We ran PET-OMat-S (machine-learned potential) on Y5CoHg4 [P4/mmm] and found that its lowest zone-centre optic mode frequency (negative when imaginary) is 27.01 1/cm. We ran r²SCAN on ZnPdCuSn [I-4m2] and found that its lowest zone-centre optic mode frequency (negative when imaginary) is 97.69 1/cm, its ab-plane electron-phonon resistivity at 300 K is 10.14 micro-ohm cm, its phonon-limited electrical resistivity ρ_c at 300 K is 19.66 micro-ohm cm, its electron-phonon mass enhancement parameter λ is 0.332 and its conduction-electron mean free path at 300 K is 12.28 nm. When ZnMn3C [Pm-3m] (under biaxial strain of -2.4% in the (110) plane) is calculated with HSE06, the lowest zone-centre optic mode frequency (negative when imaginary) is 137.6 1/cm. When Ba2LaNbO6 [C2/m] is calculated with r²SCAN, the lowest zone-centre optic mode frequency (negative when imaginary) is 64.25 1/cm, the mean clamped-ion dielectric constant is 4.489 and the polarization-averaged long-wavelength refractive index is 2.119.